Within r2SCAN, CrPN3 (space group Amm2) is found to have an electron occupation of the 3d subshell per chromium atom of 4.3, a Cr 3d-band center vs. E_F (occupied states) of -3.35 eV, an electron occupation of the 3p subshell per phosphorus atom of 1.3, a P 3p-band center vs. E_F (occupied states) of -7.28 eV, an electron occupation of the 2p subshell per nitrogen atom of 4.2 and a N 2p-band center vs. E_F (occupied states) of -4.76 eV.
Within HSE06, Cu2KS4V (space group #40) is found to have a theoretical smallest direct gap of 2.23 eV, a calculated density of 3.12 g/cm³ and an energy relative to competing phases of 0 meV per atom.
Within r2SCAN, CdMoNpO6 (space group #102) is found to have a valence-band hole effective mass within the ab plane of 25 m_e and a c-axis hole effective mass of 20 m_e.
Within HSE06, magnesium at the hafnium position complexed with fluorine at the oxygen position in HfO2 (space group #29) (remark: the host may rearrange around F_O–Mg_Hf(+1)) is found to have a (+/−) transition level above the valence band of 1.01 eV and a (+/−) transition level below the conduction band of 5.07 eV.
AgCu (space group #51) was studied in PBEsol (remark: without LO-TO splitting), where its highest phonon wavenumber at q = 0 (without LO–TO splitting) equals 209 1/cm.
AgCuSiTe3 (space group Cc) (temperature: 300) was studied in Boltzmann equation in r²SCAN, where its average κ_L at room temperature (BTE, r2SCAN) equals 1.69 W/(m·K), its lowest directional κ_L at room temperature (r2SCAN, phonon BTE) equals 1.60 W/(m·K), its highest-to-lowest directional ratio of lattice thermal conductivity κ_l at room temperature obtained by solving the BTE with r2SCAN force constants equals 1.12, its average frequency-normalised phonon linewidth at room temperature (Boltzmann transport, r2SCAN) equals 2.89 % and its wave-like tunneling fraction of the lattice thermal conductivity at room temperature from the Boltzmann transport equation with r2SCAN equals 4.80 %.
Within HSE06, AuPdTi (space group #107) (remark: without LO-TO splitting) is found to have a highest phonon wavenumber at q = 0 (without LO–TO splitting) of 217 1/cm.
Within HSE06, Sn on Al's site in amorphous LaAlO3 (remark: this method failed its lab check; a learned potential made the glass) is found to have a standard deviation of the (+1/0) charge transition level above the VBM across sites of 0.36 eV, a standard deviation of the (0/-1) charge transition level above the VBM across sites of 0.38 eV and a standard deviation of the (+1/-1) charge transition level above the VBM across sites of 0.29 eV.
Within r2SCAN, GeSY (space group #129) is found to have an Y 4d partial density of states at the Fermi level per eV per Y atom of 0.35, a Ge 4s partial density of states at the Fermi level per eV per Ge atom of 0.035, a Ge 4p partial density of states at the Fermi level per eV per Ge atom of 0.44 and a S 3p partial density of states at the Fermi level per eV per S atom of 0.053.
CrMgNiO9P2 (space group #62) was studied in HSE06, where its theoretical smallest direct gap equals 2.46 eV.
Within r²SCAN+U and HSE06, Ca2CoO6Te (space group #14) is found to have a highest polar longitudinal optical phonon frequency of 738 1/cm.
Within PBEsol, TaNO (space group I41md) is found to have an energy relative to the P21/c phase of 104.2 meV per atom.